Computed values

crystal & space group & functional & result \\
\hline
tetragonal zirconium gallium phosphide (Zr$_{4}$GaP) & P4/mcc & r2SCAN & R at λ = 450 nm 52 %; R at λ = 550 nm 53 %; R at λ = 633 nm 54 %; R at λ = 650 nm 55 % \\
monoclinic cesium cobalt selenide (CsCoSe$_{2}$) & C2/m & HSE06 & frequency of the highest optical mode at Γ in the computed cell 285.0 cm⁻¹ \\